First-principles data

LuNiIn<sub>2</sub> (Cmcm) by HSE06 → conventional cell volume 321.1 Å³, number of formula units Z 4
In3AlSb4 (Pm) by r2SCAN → conventional cell volume (8 atoms) 269.1 Å³
UTaO<sub>5</sub> (Pma2) by r²SCAN+rVV10 → conventional cell volume (14 atoms) 195.6 Å³
In<sub>5</sub>GaAl<sub>2</sub>P<sub>6</sub>As<sub>2</sub> (Cm) by LDA → conventional cell volume 761.8 Å³, number of formula units Z 2, volume per atom 23.80 Å³
In (R-3m) by revPBE → conventional cell volume (hexagonal axes, 3 atoms) 86.17 Å³
Mg<sub>3</sub>CuZn<sub>2</sub> (P4/mmm) by PET-MAD-S 1.6 (machine-learned potential) (remark: doubtful: it relaxed to a cell whose proportions differ from the given one's by over 8%) → conventional cell volume (6 atoms) 98.64 Å³
TlNaH<sub>2</sub>O<sub>2</sub> (Pm) by MACE-MPA-0 (machine-learned potential) (remark: doubtful: it relaxed to a cell whose proportions differ from the given one's by over 8%) → conventional cell volume 103.7 Å³, number of atoms in the cell 6
Ga<sub>4</sub>SSe<sub>3</sub>Te<sub>2</sub> (R3m) by HSE06+D3(BJ) → conventional cell volume (hexagonal axes) 654.4 Å³, number of formula units Z 3, volume per atom 21.81 Å³
Mn<sub>5</sub>O<sub>8</sub> (C2/m) by r²SCANh → conventional cell volume 268.3 Å³, number of formula units Z 2, volume per atom 10.32 Å³
YZr<sub>7</sub> (Fm-3m) by r2SCAN → conventional cell volume (Z = 4) 772.5 Å³
W<sub>3</sub>MoB<sub>4</sub> (Imm2) by r2SCAN → conventional cell volume 165.3 Å³, number of formula units Z 2, volume per atom 10.33 Å³
Ba2CoAl (R3m) by SOGGA → conventional cell volume (hexagonal axes, Z = 3) 399.2 Å³
AgCu<sub>3</sub>Ni<sub>2</sub>Sn<sub>2</sub> (R3m) by PBE → conventional cell volume (hexagonal axes, Z = 3) 355.6 Å³
GaSnBi (I4mm) by PET-OMAD-S (machine-learned potential) → conventional cell volume (Z = 2) 149.7 Å³
Cu3SbSe3 (Pnma) by r²SCANh → conventional cell volume (Z = 4) 582.7 Å³
HgZn<sub>3</sub>S<sub>2</sub>Se<sub>2</sub> (Amm2) by PBEsol → conventional cell volume 355.2 Å³, number of formula units Z 2